DFT results

Q: What does r2SCAN+rVV10 give for Cu2SiTe3 [#9]?
A: The enthalpy of formation is -0.09 eV/atom.

Task: estimate the r2SCAN+rVV10 result for Rb3Ba2NpSe6 [#12].
Answer: enthalpy of formation -1.76 eV/atom

Q: What does r2SCAN meta-GGA give for Cu6Au5Zn [#71]?
A: The enthalpy of formation is -0.07 eV/atom.

Q: What does r2SCAN meta-GGA give for Co3Rh4Pt [P63/mmc]?
A: The enthalpy of formation is -0.01 eV/atom.

Task: estimate the HSE06 hybrid DFT result for ordered In0.25Al0.75As [#215].
Answer: enthalpy of formation -0.54 eV/atom

Q: What does r2SCAN+rVV10 give for Mg3N2 [Ia-3]?
A: The enthalpy of formation is -0.98 eV/atom.
When it is measured, the formation enthalpy is -110.7 kcal/mol, or -0.9601 eV/atom (from heat of explosion of lead azide-metal powder mixtures, explosion calorimetry).

Task: estimate the r2SCAN meta-GGA result for Ba2La2FeCrTi2O12 [Pm].
Answer: enthalpy of formation -3.16 eV/atom

Task: estimate the r2SCAN+rVV10 result for Na4PaNp3Se8 [#166].
Answer: enthalpy of formation -1.67 eV/atom